{"compound": "amorphous Al1O1.29N0.14 on GaN", "method": "r²SCAN with hybrid band edges", "remark": "a learned potential made the glass", "hole barrier [eV]": 1.02}
{"compound": "crystalline Mo3Pt on amorphous HfO2 with 7 O/nm² between them", "method": "r²SCAN with HSE06 band edges", "remark": "a learned potential made the glass; doubtful", "hole barrier [eV]": 3.048}